Calculated properties

formula & space group & system & functional & remark & result \\
\hline
PuI$_2$ & P6$_3$mc, #186 & - & r²SCAN+rVV10 & - & theoretical monolayer band gap 0.00 eV; theoretical monolayer band gap in one spin channel 3.79 eV \\
MoZn$_2$O$_4$ & C2/c, #15 & - & r2SCAN & - & direction-averaged hole mass m$_h$ (harmonic mean) 0.370 m₀ \\
InAu$_2$CuTe$_4$ & I-42m, #121 & - & r²SCAN+rVV10 & - & density of states at the Fermi energy including spin-orbit interaction 0.53 per eV per atom \\
a-(SiO$_2$)$_{0.773}$(Y$_2$O$_3$)$_{0.227}$ & - & - & r²SCAN+rVV10 & a learned potential made the glass & density ρ 3.45 g/cm3 \\
MgF$_2$ (101) (P4$_2$/mnm)/Pb$_2$O$_3$ (10-2) (P2$_1$/c) interface & - & - & r²SCAN+rVV10 with HSE06 band edges & - & band offset VBM(film) − VBM(substrate) -3.36 eV; band offset CBM(film) − CBM(substrate) 4.28 eV \\
AuPtPdCo & P4mm, #99 & - & r2SCAN & - & NN Co–Pt separation 2.59 Å; NN Co–Pd separation 2.61 Å; closest Au–Au contact distance 2.79 Å \\
a-Al$_{0.39}$Si$_{0.31}$Hf$_{0.21}$Zr$_{0.09}$O$_{0.829}$N$_{0.651}$ & - & - & r²SCAN+rVV10 & a learned potential made the glass & Cahill-Pohl lower limit to the thermal conductivity at 300 K 1.2 W/(m·K); high-temperature limit of the Cahill-Pohl minimum thermal conductivity 1.5 W/(m·K); longitudinal wave velocity 6.55 km/s; shear wave velocity 3.61 km/s \\
InPt$_3$Sb & P-6m2, #187 & - & PBEsol & - & min. optical phonon freq. at Γ (imag. as negative) 23.16 1/cm \\
GeB4O7 & Pmn21 & - & r2SCAN & signs depend on the cell's orientation & piezoelectric modulus e$_{15}$ 0.38 C/m2; piezoelectric modulus e$_{24}$ 0.81 C/m2; piezoelectric modulus e$_{31}$ 0.46 C/m2; piezoelectric modulus e$_{32}$ 0.90 C/m2; piezoelectric modulus e$_{33}$ 0.36 C/m2 \\
Sc$_2$SbTe & P4/mmm, #123 & - & r²SCAN+rVV10 & - & g(E$_F$) 0.47 per eV per atom \\
LiTaS3 & Pnma & +2% biaxial strain in the (010) plane & CAM-B3LYP & - & theoretical minimum direct band gap 4.352 eV \\
Rb$_2$Te$_3$ & Pnma, #62 & small electron polaron & r²SCAN+rVV10 & - & self-trapping energy 0.08 eV; level position below the CBM 0.67 eV; lattice distortion energy 0.59 eV; migration barrier 0.08 eV \\